Simulation summary

## CuPd3Ni4 [R-3m]
EAM (force field) results
elastic-constant Debye temperature TD: 312.3 K

## Ti6AuSn [Pm-3]
DFT (r2SCAN) results
theoretical band gap in the presence of spin-orbit coupling: 0.00 eV

## CaCu2In5 [Immm]
DFT (r2SCAN) results
magnitude of the Cu quadrupole coupling constant: 6.54 MHz
highest zero-field quadrupole resonance frequency of the Cu nuclei: 3.39 MHz

## Sr4PtAg [P4/mmm]
DFT (r2SCAN) results
shortest Sr–Pt bond length: 3.23 Å
shortest Sr–Ag bond length: 3.34 Å

## C8H10N2O3 [Cc]
r²SCAN+rVV10 results
K/G: 2.47
speed of longitudinal sound waves: 3.58 km s⁻¹
speed of sound (transverse waves): 1.84 km s⁻¹
Debye sound velocity vD: 2.06 km s⁻¹
Debye characteristic temperature: 293 K
theoretical minimum κL: 0.93 W/(m·K)

## CsKTcI6 [P312]
r²SCAN+rVV10 results
mean atomic volume: 48.9 Å3/atom

## ZnGaAlO4 [Imma]
DFT (r2SCAN) results
mean atomic volume: 9.9 Å3/atom

## Rh2S3 [R-3c]
DFT (r2SCAN) results
one-dimensional r.m.s. amplitude of vibration of rhodium atoms at 0 K: 0.032 Å
one-dimensional r.m.s. amplitude of vibration of sulfur atoms at 0 K: 0.043 Å

## YRh2/AlN (10-10) interface
r²SCAN with HSE06 band edges results
remark: this method failed its lab check
electron injection barrier: 3.07 eV
hole injection barrier: 2.54 eV

## Cs2ZnO2 [Ibam]
DFT-PBEsol results
Hill-averaged shear modulus GH: 7.07 GPa
E_VRH: 19.48 GPa
Voigt-Reuss-Hill Poisson ratio ν_VRH: 0.378
longitudinal sound speed in the polycrystalline material: 2.559 km s⁻¹
speed of sound (shear waves, polycrystal): 1.133 km s⁻¹

## Sr2SnBiP [P2_1/m]
r²SCAN + SOC results
remark: The undoped crystal's own electrons and holes change the coefficient by 10 μV/K or more up to 10¹⁹ per cm³ at 600 K and up to 10²⁰ at 900 K, and the second set's often at heavier doping and lower temperature too. Those values, of which some even have their sign reversed, hang on the gap, and on giving electrons and holes the same relaxation time. r2SCAN usually makes a gap too narrow. HSE06 gives these bands a gap of 0.40 eV
smallest principal value of intrinsic σ/τ at room temperature: 0.0011 ×10¹⁸ per Ω m s
smallest principal value of intrinsic σ/τ at 600 K: 0.063 ×10¹⁸ per Ω m s
smallest principal value of intrinsic σ/τ at 900 K: 0.30 ×10¹⁸ per Ω m s

## GaSn [Pmmn]
DFT (r2SCAN) results
main component Vzz of the EFG tensor at Ga: 2.83 ×10²¹ V/m²
electric field gradient asymmetry η at the gallium nucleus: 0.38
magnitude of the Ga quadrupole coupling constant: 11.7 MHz
highest zero-field quadrupole resonance frequency of the Ga nuclei: 5.98 MHz
main component Vzz of the EFG tensor at Sn: -3.36 ×10²¹ V/m²
electric field gradient asymmetry η at the tin nucleus: 0.38

## zircon-type thorium orthogermanate
DFT (r2SCAN) results
heat capacity per unit mass at constant volume and 298 K: 0.310 J g⁻¹ K⁻¹

## In2Si3TeO12 [P2]
hybrid DFT (HSE06) results
magnetic moment: 0.00 μB/atom

## YMoN3 [C2/c], (110)-oriented surface, top layer a half-occupied layer of N, then Y, from the bulk band edges
hybrid DFT (HSE06) results
surface ionisation energy: 6.29 eV

## NaLaRuH6 [F-43m]
DFT-PBEsol results
min. optical phonon freq. at Γ (imag. as negative): 158.1 cm⁻¹

## TlTbP2Se6 [P2_1]
r²SCAN+rVV10 results
remark: 4f levels left out
band-gap shift per unit pressure: -100 meV/GPa
theoretical band gap volume deformation potential: 2.90 eV
theoretical change in the smallest direct energy gap per unit volumetric strain: 2.51 eV
B: 29.0 GPa

## Hf5VN6 [C2/m]
DFT (r2SCAN) results
logarithmic derivative of the magnetic moment with respect to volume: 1.10
B: 267 GPa

## Ba2CaB6O12 [R-3]
r²SCANh results
theoretical lowest direct band-gap energy E_dir: 6.767 eV
median optical transition energy E_med: 13.06 eV

## VMn3Se6 [R-3]
SevenNet-0 (machine-learned potential) results
formation energy from the elements: -0.46 eV per atom

## Ga2GeO4 [Ama2], hole transport
r²SCAN + SOC results
peak relaxation-time-normalized power factor at room temperature: 14 ×10¹⁰ W/(m K² s)
peak relaxation-time-normalized power factor at 600 K: 18 ×10¹⁰ W/(m K² s)
peak relaxation-time-normalized power factor at 900 K: 20 ×10¹⁰ W/(m K² s)

## CsRbNa2I4 [P2/m]
hybrid DFT (HSE06) results
theoretical E_gap: 4.65 eV

## Mg6ZnSb [Amm2]
DFT (r2SCAN) results
N(EF) with SOC: 0.30 per eV per atom

## Zr16In8CN7 [P-3m1], ISPIN = 1
DFT (r2SCAN) results
formation energy from the elements: -1.18 eV per atom